Simulation summary

compound, symmetry, theory, result
WTe2, R3m, optB88-vdW, "conventional cell volume (hexagonal axes, 9 atoms) 246.7 Å³; volume per atom 27.41 Å³"
Ga1 O6 Sc3, R3, MACE-MPA-0 (machine-learned potential), cell volume (hexagonal axes) 344.6 Å³; number of atoms in the cell 30
Cu2 Pb1 Te4 Zn1, I-42m, PET-OMat-S (machine-learned potential), volume of the unit cell (Z = 2) 483.1 Å³
Co1 Mn1 Pd2, I4/mmm, DFT (LDA), volume of the unit cell 102.6 Å³; number of atoms in the cell 8
LaHg2, P6/mmm, PET-OMat-S (machine-learned potential), cell volume (3 atoms) 81.21 Å³; volume per atom 27.07 Å³
Cs1 I3 Lu1, P63/mmc, DFT-HSE06, cell volume V 441.1 Å³; number of atoms in the cell 10
Pt3Co2Al5, C2/m, PET-OMat-S (machine-learned potential), cell volume (Z = 2) 271.3 Å³
Hf1 O6 Pb2 Ti1, P4mm, PBEsol+U, unit-cell volume (10 atoms) 132.5 Å³; volume per atom 13.25 Å³
caesium dihydrogen arsenate (CsH2AsO4), Fdd2, DFT-PBEsol, unit-cell volume (64 atoms) 1003 Å³
C2 Cs1 Ni1 O6, C2/c, r2SCAN+U, volume of the unit cell (Z = 4) 543.2 Å³
Al1 Ga2 In1 P4, P-42m, PET-OMat-S (machine-learned potential), unit-cell volume 177.4 Å³; number of formula units Z 1; volume per atom 22.17 Å³
Ge2 Mn4 O18 Ti3, C2/m, r2SCAN+U, conventional cell volume (54 atoms) 553.5 Å³
Cr1 F6 Hg1, R-3, PET-OMat-S (machine-learned potential), "conventional cell volume (hexagonal axes, 24 atoms) 370.8 Å³"
In1 Y5, Amm2, DFT-r2SCAN, conventional cell volume 371.8 Å³; number of formula units Z 2
Ge2 Hf1 O8 Zr1, Pmmm, PET-OMAD-S+D3(BJ) (machine-learned potential), volume of the conventional unit cell 131.8 Å³; number of formula units Z 1; volume per atom 10.99 Å³
Au1 Mg3 Pd2 Sc3, P-62m, DFT-r2SCAN, cell volume 175.6 Å³; number of formula units Z 1
Hf1 In1 Ni1 Pt1, F-43m, SOGGA, cell volume (16 atoms) 258.4 Å³
ZnTeO4, P2/c, DFT-r2SCAN, conventional cell volume (12 atoms) 133.8 Å³
Al3 Ga1 Ir2 Mn4 Pt2 Rh4, Fmm2, DFT-PBEsol, cell volume V 869.4 Å³; number of formula units Z 4
Ca1 Cu1 Sb1, P63/mmc, r2SCAN+rVV10, cell volume V (Z = 2) 137.9 Å³; volume per atom 22.98 Å³
orthorhombic silicon(IV) sulfide, Ibam, DFT-r2SCAN, cell volume V 318.6 Å³; number of atoms in the cell 12; volume per atom 26.55 Å³
B3 aluminium arsenide, -, GFN1-xTB (tight binding), cell volume 173.6 Å³; number of formula units Z 4; volume per atom 21.70 Å³
Rh1 Ru1 Sn1 Y1, F-43m, DFT-r2SCAN, cell volume (16 atoms) 285.0 Å³
Nb1 Os1 Rh2, C2/m, optPBE-vdW, cell volume (Z = 2) 119.8 Å³